Calculated properties

Formula; Symmetry; System; Method; Computed minimum direct band gap [eV]
CdGeN2; I-42d; -0.8% isotropic strain within the (001) plane; LMBJ; 2.035
SnPb3SSe3; Cm; -; r²SCAN; 0.511
In2Ga2BAs5; I-4m2; (100) surface, 4.0 Å film; GGA-PBEsol; 0.508
ordered MgHf0.5Ti0.5O3; R3; -; DFT-LDA; 3.733
ZnCa2O3; P-3m1; lattice parameters set to Ca2CdO3 values; r²SCAN; 3.169
ScLaNa2SeS3; Pm; -; r²SCAN50; 5.320
ordered Al1.5In0.5S3; R3; -; GW (G0W0 from HSE06); 3.753
C2H4S2; Pna2_1; at p = 3 GPa; vdW-DF; 1.974
BeNaAs; P4/nmm; -; GGA-PBEsol; 1.316
C20F14N4; P-1; at p = 3 GPa; HSE12; 2.801